Ag1 Cl7 Cs2 in I4/mmm, no. 139 / r²SCAN+rVV10 shifted to the HSE06 gap / RI at 589 nm (polarization ⊥ c): 3.51 / n (E ∥ c, λ = 589 nm): 2.51
Ag1 Lu1 O8 S2 in P21/m, no. 11 / r²SCAN shifted to the HSE06 gap / index of refraction at 589 nm along a principal axis tilted 33° from a: 1.68 / refractive index at 589 nm for light polarized along b: 1.69 / 589 nm refractive index for polarization 39° off the c-axis: 1.72
F5 Hg1 Ru1 in C2/c, no. 15 / r²SCAN+rVV10 shifted to the HSE06 gap / refractive index for 589 nm light polarised at an angle of 6° to the b-axis: 1.94 / 589 nm refractive index for polarization 13° off the c-axis: 2.23 / index of refraction at 589 nm along a principal axis tilted 25° from a: 3.17
Cd2 Sb2 Sr1 in P-3m1, no. 164 / r²SCAN+rVV10 shifted to the HSE06 gap / RI at 589 nm (polarization ⊥ c): 4.22 / n (E ∥ c, λ = 589 nm): 4.23
RbBe2B2O4(BO3) in Pmn21 / r²SCAN shifted to the HSE06 gap / RI at 589 nm (along a): 1.57 / refractive index at 589 nm for light polarized along b: 1.56 / n (E ∥ c, λ = 589 nm): 1.53
ordered Cs0.5Rb1.5HgPb in Pm, no. 6 / r²SCAN shifted to the HSE06 gap / refractive index at 589 nm for light polarized along b: 2.75 / 589 nm refractive index for polarization 54° off the c-axis: 3.07 / index of refraction at 589 nm along a principal axis tilted 36° from a: 2.02
EuAt2·2H2O in C2/c, no. 15 / r²SCAN shifted to the HSE06 gap / principal refractive index at 589 nm (axis nearly normal to the ab plane): 1.98 / refractive index at 589 nm for light polarized along b: 2.02 / index of refraction at 589 nm along a principal axis tilted 5° from a: 2.02
Ac2 O5 Pd1 Ra1 in P4/mbm, no. 127 / r²SCAN shifted to the HSE06 gap / RI at 589 nm (polarization ⊥ c): 2.15 / n (E ∥ c, λ = 589 nm): 2.21